Simulation summary

| crystal | symmetry | case | method | remark | result |
|---|---|---|---|---|---|
| vacancy-ordered double perovskite rubidium hexabromostannate | - | - | GW (G₀W₀@r²SCAN) | - | computed band gap 3.5 eV |
| tetragonal Hg2GeSiAs4 | I-4, #82 | P on the Si site, under the most favorable growth conditions for the defect | r²SCAN+rVV10 with HSE06 band edges | - | formation energy with Fermi level at valence band top (charge +1) 0.48 eV; formation energy with Fermi level at valence band top (charge 0) 0.57 eV |
| ZnGa2S4 | P-42m | Ga vacancy | hybrid DFT (HSE06) | further charges may be stable | transition level above valence band (+1/-1) 1.57 eV; transition level below conduction band (+1/-1) 1.60 eV; transition level above valence band (-1/-3) 2.32 eV; transition level below conduction band (-1/-3) 0.86 eV |
| K2PbAs2O7 | R32 | - | DFT (r2SCAN) | - | electron density of states mass 0.52 m_e; effective density of conduction states at 300 K 9.3e+18 per cm³; distance to the next conduction band 1.44 eV; hole mass 2.1 m_e; hole density of states mass 3.1 m_e; effective density of valence states at 300 K 1.4e+20 per cm³ |
| cubic NaPbPt6O8 | Pm-3, #200 | - | DFT (r2SCAN) | - | phonon-limited resistivity at 300 K along the best direction in r2SCAN 15.67 μΩ cm; ratio of the highest to the lowest resistivity by direction in r2SCAN 1.00; phonon-limited resistivity at 77 K by Ziman's formula in r2SCAN 2.79 μΩ cm; rise of the phonon-limited resistivity with temperature at 300 K in r2SCAN 0.374 % per K; Drude lifetime of the electrons at 300 K in r2SCAN 29.8 fs; plasma energy in r2SCAN 3.24 eV |
| orthorhombic SrCaAl2 | Amm2, #38 | - | DFT (r2SCAN) | - | volume 31 Å³ per atom |
| MgGa2Te2Se2 | C2 | - | hybrid DFT (HSE06) | - | computed band gap 2.4 eV |
| STAS (Sr3Al3TaSi2O14) | - | hole transport | HSE06 + spin-orbit coupling | - | Seebeck coefficient at 600 K (doping 1e+18 per cm³) 781 μV/K; Seebeck coefficient at 600 K (doping 1e+19 per cm³) 582 μV/K; Seebeck coefficient at 600 K (doping 1e+20 per cm³) 383 μV/K; Seebeck coefficient at 600 K (doping 1e+21 per cm³) 182 μV/K |